Calculated properties

With r2SCAN+rVV10, we obtain for Cs3NdTm2Se6 (space group C2/m) a nearest neighbours (Tm–Se) of 2.85 Å, a nearest neighbours (Nd–Se) of 2.96 Å and a nearest neighbours (Cs–Se) of 3.51 Å.
With r2SCAN, we obtain for HfPtGa (space group P-62c) an interband ε2 (0.5 eV) of 27, an interband ε2 (0.75 eV) of 12, an interband ε2 (1 eV) of 18, an interband ε2 (1.25 eV) of 24, an interband ε2 (1.5 eV) of 27 and an interband ε2 (2 eV) of 25.